Ta3NbRu4Sb4 (space group P-43m) was studied in PET-OMAD-S (machine-learned potential), where its cell volume V equals 229.6 Å³ and its number of formula units Z equals 1.

Within HSE06, AuCuGa2Se4 (space group I-4) is found to have a cell volume V of 373.7 Å³ and a number of atoms in the cell of 16.

K2Ba5Nb8O26 (space group C2/m) was studied in r²SCAN, where its cell volume V (82 atoms) equals 1296 Å³.

Mg7Al (space group I4/mmm) was studied in r²SCAN, where its cell volume V equals 346.2 Å³ and its number of formula units Z equals 2.

Within PET-OMAD-S (machine-learned potential), ZrTi3O8 (space group C222) is found to have a cell volume V of 288.4 Å³ and a number of formula units Z of 2.

Within optB86b-vdW, Rh2AgZn3 (space group Cmmm) is found to have a cell volume V of 168.3 Å³, a number of atoms in the cell of 12 and a volume per atom of 14.02 Å³.

Ti8O13 (space group R-3) was studied in r2SCAN+U, where its cell volume V (hexagonal axes, 63 atoms) equals 759.2 Å³.

Ti2CuNi3Al2 (space group P-4m2) was studied in r2SCAN-L, where its cell volume V equals 102.4 Å³ and its number of formula units Z equals 1.

Within MACE-MPA-0 (machine-learned potential), SrScZnTaO6 (space group F-43m) is found to have a cell volume V (Z = 4) of 506.8 Å³.

Within r²SCAN, NiPdSi2 (space group P21) is found to have a cell volume V (8 atoms) of 101.7 Å³ and a volume per atom of 12.72 Å³.

Within r²SCAN, TaV2C2 (space group C2/m) is found to have a cell volume V of 445.6 Å³ and a number of formula units Z of 8.

Within rVV10, C6H15Cl3CuN2O (space group Pna2_1) is found to have a cell volume V (112 atoms) of 1079 Å³ and a volume per atom of 9.630 Å³.

ZrSi4C3Ge2 (space group P3m1) was studied in rev-vdW-DF2, where its cell volume V equals 143.4 Å³ and its number of formula units Z equals 1.

CuGeAsTe (space group R3m) was studied in r2SCANh, where its cell volume V (hexagonal axes) equals 292.0 Å³ and its number of formula units Z equals 3.

Within HSE06, sodium hexafluorotantalate (space group Fm-3m) is found to have a cell volume V (Z = 4) of 595.3 Å³.

Within r2SCAN+rVV10, Ni3BiN (space group I4/mmm) is found to have a cell volume V (Z = 4) of 287.2 Å³.

Within PET-OMAD-S (machine-learned potential), P2O3 (space group Fdd2) is found to have a cell volume V of 713.3 Å³ and a number of atoms in the cell of 40.

Within r²SCAN, Sc3TiC2 (space group R-3m) is found to have a cell volume V (hexagonal axes, Z = 6) of 592.6 Å³.

Within r²SCAN, cobalt triantimonide skutterudite is found to have a cell volume V (32 atoms) of 742.7 Å³.

K2TbTmTe4 (space group P2/m) was studied in r2SCAN+rVV10, where its cell volume V (Z = 1) equals 276.2 Å³ and its volume per atom equals 34.52 Å³.

La3TeS2 (space group I4/mmm) was studied in PET-OMAD-S (machine-learned potential), where its cell volume V (12 atoms) equals 328.8 Å³.

La3Sb5O12 (space group I-43m) was studied in HSE06, where its cell volume V (Z = 4) equals 1401 Å³.

MgInAs (space group R-3m) was studied in r2SCAN+rVV10, where its cell volume V (hexagonal axes) equals 450.5 Å³ and its number of formula units Z equals 6.

SrPdBi2O6 (space group R3) was studied in MACE-MPA-0 (machine-learned potential), where its cell volume V (hexagonal axes, 30 atoms) equals 465.0 Å³ and its volume per atom equals 15.50 Å³.